Simulation summary

Q: What does HSE06+SOC give for hole carriers in CaAl2Si2-type BaMg2As2 (P-3m1)?
A: The absolute Seebeck coefficient S(T = 300 K) at doping level N = 1e+18 cm⁻³ is 473 μV K⁻¹, the absolute Seebeck coefficient S(T = 300 K) at doping level N = 1e+19 cm⁻³ is 284 μV K⁻¹, the absolute Seebeck coefficient S(T = 300 K) at doping level N = 1e+20 cm⁻³ is 126 μV K⁻¹ and the absolute Seebeck coefficient S(T = 300 K) at doping level N = 1e+21 cm⁻³ is 45 μV K⁻¹.

Q: What does r2SCAN+SOC give for hole carriers in AgBi2S3Cl (P21/m) (remark: The undoped crystal's own electrons and holes change the coefficient by 10 μV/K or more up to 10¹⁸ per cm³ at 600 K and up to 10¹⁹ at 900 K, and the second set's often at heavier doping and lower temperature too. Those values hang on the gap, and on giving electrons and holes the same relaxation time. r2SCAN usually makes a gap too narrow. HSE06 gives these bands a gap of 1.16 eV)?
A: The absolute Seebeck coefficient S(T = 300 K) at doping level N = 1e+18 cm⁻³ is 645 μV K⁻¹, the absolute Seebeck coefficient S(T = 300 K) at doping level N = 1e+19 cm⁻³ is 447 μV K⁻¹, the absolute Seebeck coefficient S(T = 300 K) at doping level N = 1e+20 cm⁻³ is 253 μV K⁻¹ and the absolute Seebeck coefficient S(T = 300 K) at doping level N = 1e+21 cm⁻³ is 83 μV K⁻¹.

Q: What does HSE06+SOC give for holes in Nb2Co2InSb (I-42d)?
A: The absolute Seebeck coefficient S(T = 300 K) at doping level N = 1e+18 cm⁻³ is 414 μV K⁻¹, the absolute Seebeck coefficient S(T = 300 K) at doping level N = 1e+19 cm⁻³ is 226 μV K⁻¹, the absolute Seebeck coefficient S(T = 300 K) at doping level N = 1e+20 cm⁻³ is 103 μV K⁻¹ and the absolute Seebeck coefficient S(T = 300 K) at doping level N = 1e+21 cm⁻³ is 40 μV K⁻¹.

Task: estimate the r2SCAN+SOC result for holes in BaInAlF6 (P3m1).
Answer: absolute Seebeck coefficient S(T = 300 K) at doping level N = 1e+18 cm⁻³ 698 μV K⁻¹, absolute Seebeck coefficient S(T = 300 K) at doping level N = 1e+19 cm⁻³ 501 μV K⁻¹, absolute Seebeck coefficient S(T = 300 K) at doping level N = 1e+20 cm⁻³ 306 μV K⁻¹ and absolute Seebeck coefficient S(T = 300 K) at doping level N = 1e+21 cm⁻³ 138 μV K⁻¹

Q: What does r2SCAN+SOC give for electrons in the conduction band of CaP2N4 (Cc)?
A: The absolute Seebeck coefficient S(T = 300 K) at doping level N = 1e+18 cm⁻³ is -529 μV K⁻¹, the absolute Seebeck coefficient S(T = 300 K) at doping level N = 1e+19 cm⁻³ is -334 μV K⁻¹, the absolute Seebeck coefficient S(T = 300 K) at doping level N = 1e+20 cm⁻³ is -166 μV K⁻¹ and the absolute Seebeck coefficient S(T = 300 K) at doping level N = 1e+21 cm⁻³ is -93 μV K⁻¹.

Task: estimate the HSE06+SOC result for holes in Ga3AsS3 (Cm).
Answer: absolute Seebeck coefficient S(T = 300 K) at doping level N = 1e+18 cm⁻³ 540 μV K⁻¹, absolute Seebeck coefficient S(T = 300 K) at doping level N = 1e+19 cm⁻³ 343 μV K⁻¹, absolute Seebeck coefficient S(T = 300 K) at doping level N = 1e+20 cm⁻³ 161 μV K⁻¹ and absolute Seebeck coefficient S(T = 300 K) at doping level N = 1e+21 cm⁻³ 31 μV K⁻¹

Q: What does r2SCAN+SOC give for electrons in the conduction band of ScIrSi (Pnma) (remark: The undoped crystal's own electrons and holes change the coefficient by 10 μV/K or more up to 10²¹ per cm³ at 300 K, up to 10²¹ at 600 K and up to 10²¹ at 900 K, and the second set's often at heavier doping and lower temperature too. Those values hang on the overlap, and on giving electrons and holes the same relaxation time. HSE06 gives these bands no gap)?
A: The absolute Seebeck coefficient S(T = 300 K) at doping level N = 1e+18 cm⁻³ is -7 μV K⁻¹, the absolute Seebeck coefficient S(T = 300 K) at doping level N = 1e+19 cm⁻³ is -7 μV K⁻¹, the absolute Seebeck coefficient S(T = 300 K) at doping level N = 1e+20 cm⁻³ is -7 μV K⁻¹ and the absolute Seebeck coefficient S(T = 300 K) at doping level N = 1e+21 cm⁻³ is -9 μV K⁻¹.

Task: estimate the HSE06+SOC result for holes in HgC4N2H4Br2 (C2/m).
Answer: absolute Seebeck coefficient S(T = 300 K) at doping level N = 1e+18 cm⁻³ 657 μV K⁻¹, absolute Seebeck coefficient S(T = 300 K) at doping level N = 1e+19 cm⁻³ 459 μV K⁻¹, absolute Seebeck coefficient S(T = 300 K) at doping level N = 1e+20 cm⁻³ 263 μV K⁻¹ and absolute Seebeck coefficient S(T = 300 K) at doping level N = 1e+21 cm⁻³ 69 μV K⁻¹

Task: estimate the r2SCAN+SOC result for holes in SeS (C2).
Answer: absolute Seebeck coefficient S(T = 300 K) at doping level N = 1e+18 cm⁻³ 584 μV K⁻¹, absolute Seebeck coefficient S(T = 300 K) at doping level N = 1e+19 cm⁻³ 387 μV K⁻¹, absolute Seebeck coefficient S(T = 300 K) at doping level N = 1e+20 cm⁻³ 200 μV K⁻¹ and absolute Seebeck coefficient S(T = 300 K) at doping level N = 1e+21 cm⁻³ 68 μV K⁻¹

Q: What does HSE06+SOC give for hole carriers in monoclinic Ga2S3 (Cc)?
A: The absolute Seebeck coefficient S(T = 300 K) at doping level N = 1e+18 cm⁻³ is 599 μV K⁻¹, the absolute Seebeck coefficient S(T = 300 K) at doping level N = 1e+19 cm⁻³ is 402 μV K⁻¹, the absolute Seebeck coefficient S(T = 300 K) at doping level N = 1e+20 cm⁻³ is 212 μV K⁻¹ and the absolute Seebeck coefficient S(T = 300 K) at doping level N = 1e+21 cm⁻³ is 71 μV K⁻¹.

Q: What does HSE06+SOC give for hole carriers in CdIn2Se4 (I-42m)?
A: The absolute Seebeck coefficient S(T = 300 K) at doping level N = 1e+18 cm⁻³ is 438 μV K⁻¹, the absolute Seebeck coefficient S(T = 300 K) at doping level N = 1e+19 cm⁻³ is 260 μV K⁻¹, the absolute Seebeck coefficient S(T = 300 K) at doping level N = 1e+20 cm⁻³ is 138 μV K⁻¹ and the absolute Seebeck coefficient S(T = 300 K) at doping level N = 1e+21 cm⁻³ is 49 μV K⁻¹.

Q: What does HSE06+SOC give for electrons in the conduction band of C6H6CuN5 (Pmmn)?
A: The absolute Seebeck coefficient S(T = 300 K) at doping level N = 1e+18 cm⁻³ is -637 μV K⁻¹, the absolute Seebeck coefficient S(T = 300 K) at doping level N = 1e+19 cm⁻³ is -439 μV K⁻¹, the absolute Seebeck coefficient S(T = 300 K) at doping level N = 1e+20 cm⁻³ is -246 μV K⁻¹ and the absolute Seebeck coefficient S(T = 300 K) at doping level N = 1e+21 cm⁻³ is -86 μV K⁻¹.

Q: What does r2SCAN+SOC give for hole carriers in yavapaiite-type BaTi(PO4)2?
A: The absolute Seebeck coefficient S(T = 300 K) at doping level N = 1e+18 cm⁻³ is 688 μV K⁻¹, the absolute Seebeck coefficient S(T = 300 K) at doping level N = 1e+19 cm⁻³ is 490 μV K⁻¹, the absolute Seebeck coefficient S(T = 300 K) at doping level N = 1e+20 cm⁻³ is 294 μV K⁻¹ and the absolute Seebeck coefficient S(T = 300 K) at doping level N = 1e+21 cm⁻³ is 116 μV K⁻¹.

Task: estimate the r2SCAN+SOC result for hole carriers in defect chalcopyrite HgGa2Te4 (I-4) (remark: The undoped crystal's own electrons and holes change the coefficient by 10 μV/K or more up to 10¹⁸ per cm³ at 900 K, and the second set's often at heavier doping and lower temperature too. Those values hang on the gap, and on giving electrons and holes the same relaxation time. r2SCAN usually makes a gap too narrow. HSE06 gives these bands a gap of 1.25 eV).
Answer: absolute Seebeck coefficient S(T = 300 K) at doping level N = 1e+18 cm⁻³ 338 μV K⁻¹, absolute Seebeck coefficient S(T = 300 K) at doping level N = 1e+19 cm⁻³ 178 μV K⁻¹, absolute Seebeck coefficient S(T = 300 K) at doping level N = 1e+20 cm⁻³ 102 μV K⁻¹ and absolute Seebeck coefficient S(T = 300 K) at doping level N = 1e+21 cm⁻³ 38 μV K⁻¹

Q: What does r2SCAN+SOC give for electrons in the conduction band of CuPtAsS2 (Cmc21) (remark: The undoped crystal's own electrons and holes change the coefficient by 10 μV/K or more up to 10²⁰ per cm³ at 300 K, up to 10²⁰ at 600 K and up to 10²¹ at 900 K, and the second set's often at heavier doping and lower temperature too. Those values hang on the overlap, and on giving electrons and holes the same relaxation time. r2SCAN can close a real gap. HSE06 gives these bands a gap of 0.43 eV)?
A: The absolute Seebeck coefficient S(T = 300 K) at doping level N = 1e+18 cm⁻³ is -30 μV K⁻¹, the absolute Seebeck coefficient S(T = 300 K) at doping level N = 1e+19 cm⁻³ is -36 μV K⁻¹, the absolute Seebeck coefficient S(T = 300 K) at doping level N = 1e+20 cm⁻³ is -71 μV K⁻¹ and the absolute Seebeck coefficient S(T = 300 K) at doping level N = 1e+21 cm⁻³ is -59 μV K⁻¹.

Q: What does r2SCAN+SOC give for hole carriers in K2PdS2 (Immm) (remark: The undoped crystal's own electrons and holes change the coefficient by 10 μV/K or more up to 10¹⁸ per cm³ at 900 K, and the second set's often at heavier doping and lower temperature too. Those values hang on the gap, and on giving electrons and holes the same relaxation time. r2SCAN usually makes a gap too narrow. HSE06 gives these bands a gap of 2.24 eV)?
A: The absolute Seebeck coefficient S(T = 300 K) at doping level N = 1e+18 cm⁻³ is 734 μV K⁻¹, the absolute Seebeck coefficient S(T = 300 K) at doping level N = 1e+19 cm⁻³ is 536 μV K⁻¹, the absolute Seebeck coefficient S(T = 300 K) at doping level N = 1e+20 cm⁻³ is 338 μV K⁻¹ and the absolute Seebeck coefficient S(T = 300 K) at doping level N = 1e+21 cm⁻³ is 146 μV K⁻¹.

Task: estimate the HSE06+SOC result for holes in Hf2TlC (P63/mmc).
Answer: absolute Seebeck coefficient S(T = 300 K) at doping level N = 1e+18 cm⁻³ 1 μV K⁻¹ and absolute Seebeck coefficient S(T = 300 K) at doping level N = 1e+19 cm⁻³ 1 μV K⁻¹

Q: What does HSE06+SOC give for hole carriers in ScIn(BO3)2 (R-3)?
A: The absolute Seebeck coefficient S(T = 300 K) at doping level N = 1e+18 cm⁻³ is 677 μV K⁻¹, the absolute Seebeck coefficient S(T = 300 K) at doping level N = 1e+19 cm⁻³ is 479 μV K⁻¹, the absolute Seebeck coefficient S(T = 300 K) at doping level N = 1e+20 cm⁻³ is 284 μV K⁻¹ and the absolute Seebeck coefficient S(T = 300 K) at doping level N = 1e+21 cm⁻³ is 116 μV K⁻¹.

Task: estimate the r2SCAN+SOC result for electrons in the conduction band of Ba3P4 (Fdd2) (remark: The undoped crystal's own electrons and holes change the coefficient by 10 μV/K or more up to 10¹⁸ per cm³ at 600 K and up to 10¹⁹ at 900 K, and the second set's often at heavier doping and lower temperature too. Those values hang on the gap, and on giving electrons and holes the same relaxation time. r2SCAN usually makes a gap too narrow. HSE06 gives these bands a gap of 1.09 eV).
Answer: absolute Seebeck coefficient S(T = 300 K) at doping level N = 1e+18 cm⁻³ -482 μV K⁻¹, absolute Seebeck coefficient S(T = 300 K) at doping level N = 1e+19 cm⁻³ -288 μV K⁻¹, absolute Seebeck coefficient S(T = 300 K) at doping level N = 1e+20 cm⁻³ -133 μV K⁻¹ and absolute Seebeck coefficient S(T = 300 K) at doping level N = 1e+21 cm⁻³ -45 μV K⁻¹

Q: What does HSE06+SOC give for electrons in the conduction band of Sr3CrN3 (P63/m)?
A: The absolute Seebeck coefficient S(T = 300 K) at doping level N = 1e+18 cm⁻³ is -6 μV K⁻¹, the absolute Seebeck coefficient S(T = 300 K) at doping level N = 1e+19 cm⁻³ is -6 μV K⁻¹, the absolute Seebeck coefficient S(T = 300 K) at doping level N = 1e+20 cm⁻³ is -5 μV K⁻¹ and the absolute Seebeck coefficient S(T = 300 K) at doping level N = 1e+21 cm⁻³ is 12 μV K⁻¹.

Q: What does r2SCAN+SOC give for hole carriers in SrGaPO (P63mc)?
A: The absolute Seebeck coefficient S(T = 300 K) at doping level N = 1e+18 cm⁻³ is 493 μV K⁻¹, the absolute Seebeck coefficient S(T = 300 K) at doping level N = 1e+19 cm⁻³ is 304 μV K⁻¹, the absolute Seebeck coefficient S(T = 300 K) at doping level N = 1e+20 cm⁻³ is 153 μV K⁻¹ and the absolute Seebeck coefficient S(T = 300 K) at doping level N = 1e+21 cm⁻³ is 42 μV K⁻¹.

Q: What does HSE06+SOC give for electrons in the conduction band of AgSc(CO3)2 (C2/c)?
A: The absolute Seebeck coefficient S(T = 300 K) at doping level N = 1e+18 cm⁻³ is -510 μV K⁻¹, the absolute Seebeck coefficient S(T = 300 K) at doping level N = 1e+19 cm⁻³ is -317 μV K⁻¹, the absolute Seebeck coefficient S(T = 300 K) at doping level N = 1e+20 cm⁻³ is -162 μV K⁻¹ and the absolute Seebeck coefficient S(T = 300 K) at doping level N = 1e+21 cm⁻³ is -87 μV K⁻¹.

Task: estimate the r2SCAN+SOC result for electrons in the conduction band of Ca2Pt3O8 (R-3m).
Answer: absolute Seebeck coefficient S(T = 300 K) at doping level N = 1e+18 cm⁻³ -708 μV K⁻¹, absolute Seebeck coefficient S(T = 300 K) at doping level N = 1e+19 cm⁻³ -509 μV K⁻¹, absolute Seebeck coefficient S(T = 300 K) at doping level N = 1e+20 cm⁻³ -312 μV K⁻¹ and absolute Seebeck coefficient S(T = 300 K) at doping level N = 1e+21 cm⁻³ -121 μV K⁻¹

Task: estimate the HSE06+SOC result for holes in BaSrZn2O2Te2 (P3m1).
Answer: absolute Seebeck coefficient S(T = 300 K) at doping level N = 1e+18 cm⁻³ 428 μV K⁻¹, absolute Seebeck coefficient S(T = 300 K) at doping level N = 1e+19 cm⁻³ 236 μV K⁻¹, absolute Seebeck coefficient S(T = 300 K) at doping level N = 1e+20 cm⁻³ 86 μV K⁻¹ and absolute Seebeck coefficient S(T = 300 K) at doping level N = 1e+21 cm⁻³ 18 μV K⁻¹

Q: What does r2SCAN+SOC give for holes in Bi2Ti2O7 (C2/m)?
A: The absolute Seebeck coefficient S(T = 300 K) at doping level N = 1e+18 cm⁻³ is 630 μV K⁻¹, the absolute Seebeck coefficient S(T = 300 K) at doping level N = 1e+19 cm⁻³ is 432 μV K⁻¹, the absolute Seebeck coefficient S(T = 300 K) at doping level N = 1e+20 cm⁻³ is 239 μV K⁻¹ and the absolute Seebeck coefficient S(T = 300 K) at doping level N = 1e+21 cm⁻³ is 80 μV K⁻¹.

Q: What does r2SCAN+SOC give for electrons in the conduction band of La2Si4CN6 (Pnma)?
A: The absolute Seebeck coefficient S(T = 300 K) at doping level N = 1e+18 cm⁻³ is -564 μV K⁻¹, the absolute Seebeck coefficient S(T = 300 K) at doping level N = 1e+19 cm⁻³ is -367 μV K⁻¹, the absolute Seebeck coefficient S(T = 300 K) at doping level N = 1e+20 cm⁻³ is -179 μV K⁻¹ and the absolute Seebeck coefficient S(T = 300 K) at doping level N = 1e+21 cm⁻³ is -45 μV K⁻¹.

Task: estimate the HSE06+SOC result for hole carriers in Ag2BeSnSe4 (I-42m).
Answer: absolute Seebeck coefficient S(T = 300 K) at doping level N = 1e+18 cm⁻³ 405 μV K⁻¹, absolute Seebeck coefficient S(T = 300 K) at doping level N = 1e+19 cm⁻³ 244 μV K⁻¹, absolute Seebeck coefficient S(T = 300 K) at doping level N = 1e+20 cm⁻³ 146 μV K⁻¹ and absolute Seebeck coefficient S(T = 300 K) at doping level N = 1e+21 cm⁻³ 67 μV K⁻¹